First-principles data

DFT-r2SCAN gives Na5InS4 (P21/m) (at 300 K) a frequency below which heat is carried in 100 nm grains (50%) of 41 cm-1 and a frequency below which heat is carried in 100 nm grains (90%) of 179 cm-1.
r2SCAN+rVV10 predicts that monoclinic platinum chromium oxide (Pt2CrO7) (Pm, no. 6) (remark: the magnetic order is undecided) has a net moment of 0.03 μB per atom.
Eliashberg theory (on r2SCAN's linear response, with PBEsol's spin-orbit correction) predicts that cubic hafnium boride (HfB12) (Fm-3m, no. 225) has a Sommerfeld coefficient γ in r2SCAN, with any correction for spin-orbit coupling of 5.65 mJ/(mol K²), a superconducting temperature by anisotropic Eliashberg theory in r2SCAN, with any correction for spin-orbit coupling of 6.4 K, an electron-phonon coupling λ of 1.00, a superconducting temperature by isotropic Eliashberg theory in r2SCAN, with any correction for spin-orbit coupling of 6.4 K, a spread of the superconducting gap over the Fermi surface in r2SCAN, with any correction for spin-orbit coupling of 15 % and a London penetration depth without defects in r2SCAN, with any correction for spin-orbit coupling of 41 nm.
DFT-r2SCAN gives triclinic KSbO(OH)4 (P-1, no. 2) an electron mass (at 17° from c) of 0.45 m_e, an electron mass (at 16° from [1−11]) of 0.49 m_e and an electron mass (at 28° from [110]) of 0.54 m_e.
DFT-r2SCAN gives tetragonal niobium aluminum antimonide (Nb2AlSb3) (P-4m2, no. 115) a reflectance (450 nm) of 49 %, a reflectance (550 nm) of 48 %, a reflectance (633 nm) of 47 % and a reflectance (650 nm) of 47 %.
DFT-r2SCAN gives tetragonal sodium cobalt oxide (Na3CoO2) (P42/mnm, no. 136) (temp. 300 K) a cubic forces at classical thermal displacements percent of harmonic of 25, a four phonon percent of heat carrying phonons scattering of 13 and a tunnelling percent of conductivity of 21.
r2SCAN+rVV10 shifted to the HSE06 gap gives monoclinic cesium lithium thorium selenide (Cs2Li2ThSe4) (C2/m, no. 12) a refractive index at 589 nm (at 3° from c) of 2.25, a refractive index at 589 nm (nearly perpendicular to the bc plane) of 2.34 and a refractive index at 589 nm (along b) of 2.36.
DFT-r2SCAN predicts that C in place of N at the interface of Pt(001) on GaN(0001) (1.42×10¹⁴ per cm²) (remark: the cell has a built-in field; an idealized interface; this method failed its lab check on Si and Ge) has an electron barrier of 1.54 eV and a hole barrier of 0.81 eV.
r2SCAN+rVV10 gives monoclinic zirconium tungsten oxide (ZrW2O8) (C2/m, no. 12) a rms displacement along one axis at 0 K (Zr) of 0.036 Å, a rms displacement along one axis at 0 K (W) of 0.031 Å and a rms displacement along one axis at 0 K (O) of 0.062 Å.
DFT-r2SCAN predicts that orthorhombic Zr4SiC2 (Cmcm, no. 63) has a states at the Fermi level of 0.44 per eV per atom.
PBEsol+DMFT gives tetragonal intermetallic Co4Ga3Al (P4/mmm, no. 123) a largest lasting moment of a d shell in the paramagnet of 0.211 μB, a largest instantaneous moment of a d shell of 1.369 μB and a mass enhancement of the quasiparticles of 1.474.
DFT-r2SCAN predicts that trigonal intermetallic Zr2Ni4InAl (P-3m1, no. 164) has a plasma frequency of 4.35 eV, a rms Fermi velocity of 4.12 ×10⁵ m/s, a resistivity times mean free path of 11.2 ×10⁻¹⁶ Ω m², a lowest plasma frequency of 3.87 eV, a highest plasma frequency of 4.57 eV and a resistivity times mean free path along best axis of 10.2 ×10⁻¹⁶ Ω m².